Simulation summary

Y2TcRu2Al [C2/m] was studied in DFT-PBEsol, where its density equals 7.93 g/cm³ and its states at Fermi level equals 0.79 per eV per atom.
Measurements on VCl3 (R-3) find a density of 2.87 g/cm³ (X-ray density). Within r²SCAN+U, VCl3 [P-1] is found to have a density of 2.64 g/cm³.
6H-CsMnF3 was studied in DFT-r2SCAN, where its density equals 4.82 g/cm³, its energy above competing phases equals -19 meV/atom and its cohesive energy equals 4.29 eV/atom.
Hg4CdO5 [C2] was studied in r²SCAN+rVV10, where its density equals 11.11 g/cm³, its energy above competing phases equals 67 meV/atom and its cohesive energy equals 2.41 eV/atom.